Simulation summary

- InGa2P2Sb (space group Imm2, #44): PBEsol volume of the conventional unit cell 293.0 Å³, number of atoms in the cell 12